Computed values

Y2CdSe4 (P2/c) by r2SCAN+rVV10 → total spin moment 0.00 μB/formula unit
MgFeP₂O₇ (P1̄) by r2SCAN+U → total spin moment 0.00 μB/formula unit